Computed values

## melt-quenched amorphous Hf$_{0.81}$Si$_{0.1}$Zr$_{0.09}$O$_{2}$
r2SCAN+rVV10 results
remark: a learned potential made the glass
vibrational entropy at 300 K: 2.35 k_B per atom
zero-point energy: 71.3 meV/atom